Calculated properties

Within optB88-vdW, AuInSe<sub>2</sub> [R-3m] (remark: doubtful: it includes the strain energy of another functional's geometry) is found to have a formation energy per atom of -0.27 eV per atom.